DFT results

Calculations on Mg3Rh2Cu3 (Pmmm) with DFT (r2SCAN) yield a N_4d(E_F) of Rh in states/(eV·Rh atom) of 0.38 and a N_3d(E_F) of Cu in states/(eV·Cu atom) of 0.066.

With DFT (r2SCAN), we obtain for Ru4Ti3Hf (Pmmm, #47) a resistivity × MFP, worst axis of 18.1 ×10⁻¹⁶ Ω m².

With DFT (r2SCAN), we obtain for ZnRh3Ca2 (R-3m, #166) a shortest Rh–Zn bond length of 2.60 Å and a shortest Ca–Rh bond length of 3.02 Å.

Calculations on In4Pt2Pd (R-3m, #166) with DFT (r2SCAN) yield a density of states at the Fermi energy of 0.45 per eV per atom.